First-principles data

| Compound | Space group | Case | Theory | Tensile surface stress averaged over directions [N/m] |
|---|---|---|---|---|
| Rb4CdBr6(01-12) surface | R-3c | outermost layer half a plane of Rb, subsurface Br | r2SCAN+rVV10 | 0.1 |
| Ca2Bi(110) surface | I4/mmm | outermost layer half a plane of Ca, subsurface CaBi | r2SCAN+rVV10 | 0.2 |